DFT results

Calculations on K2CeCu2S4 (C2/m) with r2SCAN yield an occupied Cu 3d band centre relative to the VBM of -2.06 eV, a n(S 3p) per atom summed over filled states of 4.9 and an occupied S 3p band centre relative to the VBM of -3.07 eV.
Calculations on Ca3In2Sb4 (Pnnm) with r²SCAN+rVV10 yield an occupied Sb 5p band centre relative to the VBM of -2.36 eV.
With r2SCAN, we obtain for AcCuSbH (P3m1) an occupied Sb 5s band centre relative to the VBM of -9.56 eV, a n(Sb 5p) per atom summed over filled states of 3.8, an occupied Sb 5p band centre relative to the VBM of -2.66 eV, a n(H 1s) per atom summed over filled states of 1.1 and an occupied H 1s band centre relative to the VBM of -4.94 eV.
Calculations on Tl4Y3US8 (R-3m) with r²SCAN+rVV10 yield an occupied U 5f band centre relative to the VBM of -0.42 eV, a n(S 3p) per atom summed over filled states of 4.7 and an occupied S 3p band centre relative to the VBM of -3.84 eV.
Calculations on TiSiTe6 (C2/m) with r²SCAN+rVV10 yield an occupied Te 5p band centre relative to the VBM of -3.01 eV.
Calculations on K3LuP2 (Ibam) with r²SCAN+rVV10 yield an occupied P 3p band centre relative to the VBM of -1.01 eV.
With r2SCAN, we obtain for Cr2Pu5S12 (C2/m) an occupied S 3p band centre relative to the VBM of -2.87 eV.
With r²SCAN+rVV10, we obtain for BaSnS3 (Cmcm) an occupied S 3p band centre relative to the VBM of -2.04 eV.
With r²SCAN+rVV10, we obtain for FrCuPaS3 (Cmcm) an occupied S 3p band centre relative to the VBM of -4.01 eV.
With r²SCAN+rVV10, we obtain for KCmTe4 (P4/nbm) an occupied Te 5s band centre relative to the VBM of -11.27 eV, a n(Te 5p) per atom summed over filled states of 4.4 and an occupied Te 5p band centre relative to the VBM of -2.82 eV.
With r²SCAN+U+rVV10, we obtain for Tl6MnI8 (P-31m) an occupied I 5p band centre relative to the VBM of -1.40 eV.
Calculations on RbTl2Sn2I7 (Imm2) with r²SCAN+rVV10 yield an occupied Sn 5s band centre relative to the VBM of -5.97 eV, a n(Sn 5p) per atom summed over filled states of 1.8, a n(I 5p) per atom summed over filled states of 5.3 and an occupied I 5p band centre relative to the VBM of -2.26 eV.
Calculations on BaCu2SiSe3S (P1) with r²SCAN+rVV10 yield an occupied Se 4p band centre relative to the VBM of -3.54 eV, a n(S 3p) per atom summed over filled states of 4.9 and an occupied S 3p band centre relative to the VBM of -3.71 eV.
With r²SCAN+rVV10, we obtain for CsTlGeS3 (P-1) an occupied Ge 4s band centre relative to the VBM of -9.83 eV, a n(Ge 4p) per atom summed over filled states of 2.2, a n(S 3p) per atom summed over filled states of 4.7 and an occupied S 3p band centre relative to the VBM of -1.98 eV.